formula & space group & method & remark & result \\
\hline
K2ThI5Br & Cm & PET-OMat-S+D3(BJ) (machine-learned potential) & - & cell volume 830.4 Å³; number of formula units Z 2 \\
Ti4C3Bi & R-3m & r2SCAN & - & cell volume (hexagonal axes) 314.2 Å³; number of atoms in the cell 24 \\
Cu8BeAl7O16 & R-3m & B3LYP & - & cell volume (hexagonal axes, 96 atoms) 962.9 Å³ \\
fcc Co & - & PW91 & - & cell volume (4 atoms) 43.91 Å³ \\
Sn$_{2}$CdZnO$_{4}$ & P4/mmm & PBE & - & cell volume 116.1 Å³; number of atoms in the cell 8 \\
Sc$_{3}$YAl$_{2}$N$_{6}$ & P$\bar{3}$m1 & PET-OMAD-S (machine-learned potential) & - & cell volume (Z = 1) 128.4 Å³ \\
4H-SiC & P6$_{3}$mc & non-SCC DFTB (tight binding) & - & cell volume (Z = 4) 84.37 Å³; volume per atom 10.55 Å³ \\
Li$_{3}$Ag$_{2}$ & P4/mmm & PET-OMAD-S (machine-learned potential) & - & cell volume (Z = 2) 158.1 Å³; volume per atom 15.81 Å³ \\
CaCu$_{4}$Sb$_{2}$ & R$\bar{3}$m & r2SCAN & - & cell volume (hexagonal axes, 21 atoms) 384.7 Å³ \\
PdAl$_{2}$ & Fm$\bar{3}$m & HSE06 & - & cell volume (Z = 4) 205.6 Å³ \\
TaMo$_{2}$ & Fd$\bar{3}$m & PBEsol & - & cell volume (24 atoms) 399.0 Å³ \\
Sr$_{2}$Co$_{6}$AlGa$_{3}$ & P$\bar{6}$m2 & SevenNet-0 (machine-learned potential) & - & cell volume (12 atoms) 191.8 Å³ \\
Mg$_{4}$BeH$_{4}$(BH$_{4}$)$_{6}$ & P$\bar{4}$ & r2SCAN & - & cell volume (Z = 1) 538.2 Å³; volume per atom 13.80 Å³ \\
Ba$_{6}$Co$_{5}$NbO$_{17}$ & R3m & r2SCAN+U & - & cell volume (hexagonal axes) 1202 Å³; number of atoms in the cell 87 \\
tetragonal CeCu2Si2 & No. 139 & OFR2 & - & cell volume (Z = 2) 159.3 Å³; volume per atom 15.93 Å³ \\
Ca2AsH & P4/nmm & r2SCAN & - & cell volume 159.1 Å³; number of atoms in the cell 8 \\
Ga$_{8}$P$_{7}$As & P3m1 & r2SCAN+D4 & - & cell volume 324.9 Å³; number of formula units Z 1 \\
Ti$_{4}$Fe$_{2}$PdPtSb$_{4}$ & I$\bar{4}$ & PBEsol & - & cell volume (Z = 2) 429.7 Å³; volume per atom 17.90 Å³ \\
C$_{18}$H$_{9}$BF$_{10}$N$_{2}$ & P$\bar{1}$ & r2SCAN+rVV10 & - & cell volume (Z = 2) 794.4 Å³; volume per atom 9.930 Å³ \\
Ni$_{2}$Ge & Pnma & PBEsol & - & cell volume 137.7 Å³; number of atoms in the cell 12; volume per atom 11.48 Å³ \\
SbNbS$_{4}$ & Cmmm & LDA & - & cell volume 264.0 Å³; number of atoms in the cell 12 \\
NaBiTe$_{2}$ & R3m & PBEsol & - & cell volume (hexagonal axes) 479.4 Å³; number of atoms in the cell 12 \\
BAlAsSb & P3m1 & r2SCAN+rVV10 & - & cell volume 82.42 Å³; number of formula units Z 1; volume per atom 20.61 Å³ \\
K2NiF4-type Sr$_{2}$CoO$_{4}$ & - & r2SCAN & - & cell volume 178.6 Å³; number of formula units Z 2 \\
MgGaAlSe$_{2}$S$_{2}$ & C2 & HSE06 & - & cell volume 332.3 Å³; number of atoms in the cell 14 \\
cubic Ca$_{3}$AsN & - & r2SCAN+rVV10 & - & cell volume 105.3 Å³; number of formula units Z 1; volume per atom 21.07 Å³ \\
MnSc2TaN4 & Cmcm & r2SCAN & - & cell volume (Z = 4) 336.3 Å³ \\
ScGaS3 & P21/m & SCAN+rVV10 & - & cell volume 225.7 Å³; number of atoms in the cell 10; volume per atom 22.57 Å³ \\
MoSSe & P$\bar{3}$m1 & GFN1-xTB (tight binding) & doubtful: it relaxed to a cell whose proportions differ from the given one's by over 8% & cell volume 114.7 Å³; number of formula units Z 2 \\
AuTeSe & P2/c & r2SCAN+rVV10 & - & cell volume (12 atoms) 297.2 Å³; volume per atom 24.77 Å³ \\
Fe$_{3}$CoMn$_{3}$ & Cm & r2SCAN & doubtful & cell volume (14 atoms) 141.8 Å³ \\
CsRuP$_{2}$O$_{7}$ & C2 & r2SCAN & - & cell volume (Z = 2) 381.9 Å³; volume per atom 17.36 Å³ \\